formula	symmetry	functional	result
Fe5Pd3Pt2	R-3m	MACE-MPA-0 (machine-learned potential)	volume of the conventional unit cell (hexagonal axes, Z = 3) 431.6 Å³
Hf₂NTe	Pmm2	LDA	unit-cell volume 67.66 Å³; number of formula units Z 1
Lu₅Ge₃	P6₃/mcm	PET-OMATPES (a learned potential that was trained on r²SCAN), at its own relaxed structure and not DFT's	unit cell volume (16 atoms) 363.7 Å³
B2 CoGa	-	OFR2	volume of the unit cell (2 atoms) 22.70 Å³
BaSrSn3O8	Cm	LAK	volume of the conventional unit cell (26 atoms) 412.4 Å³; volume per atom 15.86 Å³
half-Heusler MgPtSb	F-43m	AM05	unit cell volume (Z = 4) 246.6 Å³; volume per atom 20.55 Å³
BP	Fmm2	r²SCAN+rVV10	unit cell volume 133.2 Å³; number of atoms in the cell 8
HfS	P6₃/mmc	HSEsol	unit-cell volume 65.79 Å³; number of atoms in the cell 4; volume per atom 16.45 Å³
Ba₃LaRhO₆	R3̄c	r2SCAN	unit cell volume (hexagonal axes, 66 atoms) 1107 Å³
Ba₃CaSn₂Bi₂	Fmmm	HSE06	volume of the conventional unit cell 1144 Å³; number of atoms in the cell 32; volume per atom 35.73 Å³
ScAl₃N₄	R3m	PBEsol	volume of the unit cell (hexagonal axes) 273.0 Å³; number of atoms in the cell 24; volume per atom 11.38 Å³
YCr₂AlO₆	R3	r2SCAN	volume of the unit cell (hexagonal axes) 311.1 Å³; number of atoms in the cell 30